DFT results

Pt2Sc2O7 (space group Fd-3m), T/K = 300 by r2SCAN -> 50% thermal conductivity accumulation frequency at 100 nm grain size 89 cm-1, 90% thermal conductivity accumulation frequency at 100 nm grain size 207 cm-1
Ta3Ru4Cu (space group Pmmm) by MACE-MPA-0 (machine-learned potential) -> compression modulus 257 GPa